* NiSO4 (nickel sulfate) (Cmcm, orthorhombic): r2SCAN (remark: in its own antiferromagnetic order) net moment 0.00 μB/formula unit
* Cs2TiTeO6 (Fm-3m): r2SCAN net moment 0.00 μB/formula unit
* HfCd (P4/nmm, tetragonal): r2SCAN net moment 0.00 μB/formula unit
* Rb4IrO4 (C2/m): vdW-DF-C09 (remark: other calculations of this phase find no net moment) net moment 2.99 μB/formula unit
* NaNi2FeO6 (P-1, triclinic): r2SCAN net moment 0.00 μB/formula unit
* Rb2Co3S4 (Fmmm, orthorhombic): WC (remark: another spin order may be lower) net moment 3.00 μB/formula unit
* ZnIr2Se4 (Fd-3m): PBEsol net moment 0.00 μB/formula unit
* Y2MnRu2 (Immm): PBEsol (remark: other calculations of this phase find no net moment) net moment 2.94 μB/formula unit
* CdZn2S3 (Cmc21): r2SCAN+rVV10 net moment 0.00 μB/formula unit
* Al2PN (I-42d, tetragonal): r2SCAN net moment 0.00 μB/formula unit
* Zr5Sn4N3 (P-3m1, trigonal): r2SCAN net moment 0.00 μB/formula unit
* InAlP2 (F-43m, cubic): r2SCAN+rVV10 net moment 0.00 μB/formula unit
* MnFeAl2 (P4/mmm): HSE06 (remark: doubtful: it relaxed to a cell whose proportions differ from the given one's by over 8%; other calculations of this phase find no net moment) net moment 6.12 μB/formula unit
* PdRuSi (P-62m, hexagonal): r2SCAN (remark: another spin order may be lower) net moment 0.56 μB/formula unit
* V2Rh5Ga2Al (R-3m, rhombohedral): r2SCAN net moment 0.00 μB/formula unit
* Lu2O2Se (lutetium oxyselenide) (P6_3/mmc, hexagonal): r2SCAN+rVV10 net moment 0.00 μB/formula unit